First-principles data

## Ni2FeS3 [Pnma]
r²SCAN results
cell volume V: 343.9 Å³
number of formula units Z: 4
volume per atom: 14.33 Å³